{"compound": "Ba2Ta2O7", "space_group": "C2/m, monoclinic", "method": "DFT-HSE06", "electronic permittivity": 2.88, "refractive index": 1.70, "birefringence": 0.023, "reflectance below the gap": 0.067, "electronic polarisability [Å³ per formula unit]": 20.7}
{"compound": "ordered PbS0.4Se0.6", "space_group": "I4/mmm, tetragonal", "method": "BEEF-vdW", "formation energy [eV/atom]": -0.61}
{"compound": "spinel ZnGa2O4", "space_group": "Fd-3m", "system": "temperature: 300, grain: 10", "method": "DFT-HSE06", "lattice thermal conductivity along c at 300 K by the Boltzmann equation in HSE06 [W/(m K)]": 23.42, "experiment": "thermal conductivity = 22.1 W/(m K) (spinel, single crystal, 298 K)"}
{"compound": "KHCO3", "space_group": "P2_1/c, monoclinic", "system": "n-type carriers", "method": "HSE06 + SOC", "Seebeck coefficient at 300 K (doping 1e+18 per cm³) [μV/K]": -474, "Seebeck coefficient at 300 K (doping 1e+19 per cm³) [μV/K]": -280, "Seebeck coefficient at 300 K (doping 1e+20 per cm³) [μV/K]": -114}